| formula | space group | system | functional | remark | result |
|---|---|---|---|---|---|
| Zn4Hg2S3Se3 | P3m1 | +1% [0001] uniaxial strain | Stillinger-Weber (force field) | - | E_strain 0.612 meV/atom; uniaxial tensile stress (negative in compression) 0.858 GPa |
| BiInO4 | Cmmm | (001) plane strained biaxially by -0.75% | r²SCAN+D3(BJ) | - | E_strain 1.118 meV/atom; mean biaxial stress (tension positive) -1.814 GPa |
| RhNaCs2F6 | Fm-3m | (001) biaxial strain, ε∥ = +4.5%, ε⊥ = 0 | PBEsol | - | E_strain 15.87 meV/atom; mean biaxial stress (tension positive) 2.958 GPa |
| NiBaO2 | Cmcm | +2.4% shear, axes [001] and [010] | PET-OMat-S (machine-learned potential) | - | E_strain 0.839 meV/atom; tangential stress 0.675 GPa |
| cubic perovskite CaCsBr3 | Pm-3m | -0.5% [001] uniaxial strain | r2SCAN | - | E_strain 0.169 meV/atom; uniaxial tensile stress (negative in compression) -0.242 GPa |
| AuAlS2 | C2/c | +1.5% biaxial strain in the (001) plane | PET-OMat-S (machine-learned potential) | - | E_strain 3.230 meV/atom; mean biaxial stress (tension positive) 1.794 GPa |
| stannite Cu2ZnGeS4 | I-42m | +3% uniaxial strain along [001], other dimensions held | PBEsol | - | E_strain 5.415 meV/atom; uniaxial tensile stress (negative in compression) 3.284 GPa |
| CuIrSc2 | Fm-3m | (110) plane strained biaxially by +2.4% | MACE-MPA-0 (machine-learned potential) | - | E_strain 10.53 meV/atom; mean biaxial stress (tension positive) 3.959 GPa |
| PdTa | P4/nmm | (001) plane strained biaxially by -1.5% | EAM (force field) | doubtful: it relaxed to a cell whose proportions differ from the given one's by over 8% | E_strain 1.990 meV/atom; mean biaxial stress (tension positive) -1.202 GPa |
| ZnS | P63mc | +0.5% [1-100] uniaxial strain | r2SCAN | - | E_strain 0.154 meV/atom; uniaxial tensile stress (negative in compression) 0.511 GPa |
| AlB3P4 | Cm | (010) plane strained biaxially by +1.6% | AM05 | - | E_strain 7.169 meV/atom; mean biaxial stress (tension positive) 5.106 GPa |
| Mo2AlInO8 | P-3m1 | (0001) plane strained biaxially by +1% | TPSS | - | E_strain 1.404 meV/atom; mean biaxial stress (tension positive) 1.567 GPa |